| formula | space group | functional | result | expt. |
|---|---|---|---|---|
| KZn2Ge2 | No. 139 | r2SCAN | E above hull 41 meV per atom; E_coh 2.44 eV atom⁻¹; density of states at the Fermi level 0.23 per eV per atom; bare Sommerfeld coefficient 2.75 mJ/(mol K²); ρ 5.13 g/cc | - |
| Ag2SBr2 | No. 12 | r2SCAN+rVV10 | E above hull 63 meV per atom; E_coh 2.76 eV atom⁻¹; density of states at the Fermi level 0.28 per eV per atom; bare Sommerfeld coefficient 3.30 mJ/(mol K²); ρ 5.70 g/cc | - |
| La2Pd5Ga3 | Ibam | r2SCAN | E above hull 21 meV per atom; E_coh 4.53 eV atom⁻¹; density of states at the Fermi level 0.54 per eV per atom; bare Sommerfeld coefficient 12.6 mJ/(mol K²); ρ 8.74 g/cc | - |
| Pd7ZnSb2 | I4/mmm | r2SCAN | E above hull 70 meV per atom; E_coh 3.92 eV atom⁻¹; density of states at the Fermi level 0.34 per eV per atom; bare Sommerfeld coefficient 8.0 mJ/(mol K²); ρ 10.1 g/cc; heat of formation with spin-orbit effects included -0.391 eV atom⁻¹ | - |
| WNi6Rh | No. 139 | r2SCAN | E above hull 79 meV per atom; E_coh 5.16 eV atom⁻¹; density of states at the Fermi level 1.01 per eV per atom; bare Sommerfeld coefficient 19.12 mJ/(mol K²); ρ 11.48 g/cc; heat of formation with spin-orbit effects included 0.005 eV atom⁻¹ | - |
| CaY2Pd3Al3 | Amm2 | r2SCAN | E above hull 37 meV per atom; E_coh 4.54 eV atom⁻¹; density of states at the Fermi level 0.58 per eV per atom; bare Sommerfeld coefficient 12.24 mJ/(mol K²); ρ 5.71 g/cc | - |
| CaNiAuSi2 | No. 119 | r2SCAN | E above hull 105 meV per atom; E_coh 4.43 eV atom⁻¹; density of states at the Fermi level 0.50 per eV per atom; bare Sommerfeld coefficient 5.85 mJ/(mol K²); ρ 6.89 g/cc; heat of formation with spin-orbit effects included -0.549 eV atom⁻¹ | - |
| ordered Zr0.5Ti2.5Nb | No. 42 | r2SCAN | E above hull 88 meV per atom; E_coh 5.16 eV atom⁻¹; density of states at the Fermi level 0.96 per eV per atom; bare Sommerfeld coefficient 9.08 mJ/(mol K²); ρ 5.85 g/cc | - |
| Hf3ZrMn8 | R3m | r2SCAN | E above hull 37 meV per atom; E_coh 4.37 eV atom⁻¹; density of states at the Fermi level 0.61 per eV per atom; bare Sommerfeld coefficient 17.3 mJ/(mol K²); ρ 9.26 g/cc; heat of formation with spin-orbit effects included -0.152 eV atom⁻¹ | - |
| Ta4V2Au3C3 | No. 15 | r2SCAN | E above hull 38 meV per atom; E_coh 6.66 eV atom⁻¹; density of states at the Fermi level 0.59 per eV per atom; bare Sommerfeld coefficient 16.6 mJ/(mol K²); ρ 14.38 g/cc; heat of formation with spin-orbit effects included -0.482 eV atom⁻¹ | - |
| Mg7IrPt2 | No. 156 | r2SCAN | E above hull 61 meV per atom; E_coh 3.57 eV atom⁻¹; density of states at the Fermi level 0.32 per eV per atom; bare Sommerfeld coefficient 7.4 mJ/(mol K²); ρ 6.63 g/cc; heat of formation with spin-orbit effects included -0.496 eV atom⁻¹ | - |
| CsRb2Cu2Cl6 | C2/m | r2SCAN+rVV10 | E above hull 59 meV per atom; E_coh 3.26 eV atom⁻¹; density of states at the Fermi level 0.57 per eV per atom; bare Sommerfeld coefficient 14.7 mJ/(mol K²); ρ 3.05 g/cc | - |
| chalcopyrite TlCuSe2 | - | r2SCAN | E above hull 0.0 meV per atom; E_coh 3.06 eV atom⁻¹; density of states at the Fermi level 0.03 per eV per atom; bare Sommerfeld coefficient 0.24 mJ/(mol K²); ρ 6.88 g/cc; heat of formation with spin-orbit effects included -0.296 eV atom⁻¹ | density = 7.11 g/cm³ (chalcopyrite, L.T.), formation enthalpy = -97.2 kJ/mol, or -0.252 eV/atom (298 K, EMF) |
| ordered Ta0.5Nb0.5Mo2 | No. 65 | r2SCAN | E above hull 0.0 meV per atom; E_coh 6.30 eV atom⁻¹; density of states at the Fermi level 0.41 per eV per atom; bare Sommerfeld coefficient 2.94 mJ/(mol K²); ρ 11.14 g/cc; heat of formation with spin-orbit effects included -0.151 eV atom⁻¹ | - |
| Hf3PtC | Cmcm | r2SCAN | E above hull 0.0 meV per atom; E_coh 7.46 eV atom⁻¹; density of states at the Fermi level 0.47 per eV per atom; bare Sommerfeld coefficient 5.60 mJ/(mol K²); ρ 14.51 g/cc; heat of formation with spin-orbit effects included -0.990 eV atom⁻¹ | - |
| Ca3Au7Si2 | No. 10 | r2SCAN | E above hull 34 meV per atom; E_coh 3.90 eV atom⁻¹; density of states at the Fermi level 0.32 per eV per atom; bare Sommerfeld coefficient 8.9 mJ/(mol K²); ρ 10.17 g/cc; heat of formation with spin-orbit effects included -0.621 eV atom⁻¹ | - |
| NiPtCuGa | Pmmm | r2SCAN | E above hull 0.0 meV per atom; E_coh 4.66 eV atom⁻¹; density of states at the Fermi level 0.28 per eV per atom; bare Sommerfeld coefficient 2.68 mJ/(mol K²); ρ 12.63 g/cc; heat of formation with spin-orbit effects included -0.381 eV atom⁻¹ | - |
| SrAg4As2 | No. 166 | r2SCAN | E above hull 24 meV per atom; E_coh 3.10 eV atom⁻¹; density of states at the Fermi level 0.08 per eV per atom; bare Sommerfeld coefficient 1.33 mJ/(mol K²); ρ 7.56 g/cc | - |
| Ta5VIr2 | No. 115 | r2SCAN | E above hull 27 meV per atom; E_coh 7.86 eV atom⁻¹; density of states at the Fermi level 0.37 per eV per atom; bare Sommerfeld coefficient 7.04 mJ/(mol K²); ρ 16.92 g/cc; heat of formation with spin-orbit effects included -0.542 eV atom⁻¹ | - |
| Rb2FeSe3 | No. 63 | r2SCAN+rVV10 | E above hull 72 meV per atom; E_coh 3.37 eV atom⁻¹; density of states at the Fermi level 0.12 per eV per atom; bare Sommerfeld coefficient 1.62 mJ/(mol K²); ρ 4.29 g/cc | - |
| Sc2PdZn | No. 225 | r2SCAN | E above hull 17 meV per atom; E_coh 4.05 eV atom⁻¹; density of states at the Fermi level 0.56 per eV per atom; bare Sommerfeld coefficient 5.24 mJ/(mol K²); ρ 5.98 g/cc | - |
| YScIr2 | No. 123 | r2SCAN | E above hull 28 meV per atom; E_coh 6.56 eV atom⁻¹; density of states at the Fermi level 0.29 per eV per atom; bare Sommerfeld coefficient 2.76 mJ/(mol K²); ρ 11.82 g/cc; heat of formation with spin-orbit effects included -0.942 eV atom⁻¹ | - |
| Ac2Au3Al4Sn | P-4m2 | r2SCAN | E above hull 3 meV per atom; E_coh 4.23 eV atom⁻¹; density of states at the Fermi level 0.34 per eV per atom; bare Sommerfeld coefficient 8.1 mJ/(mol K²); ρ 9.42 g/cc; heat of formation with spin-orbit effects included -0.758 eV atom⁻¹ | - |
| Ho3Ru4Si12 | No. 64 | r2SCAN | E above hull 4 meV per atom; density of states at the Fermi level 0.20 per eV per atom; bare Sommerfeld coefficient 8.9 mJ/(mol K²); ρ 6.82 g/cc | - |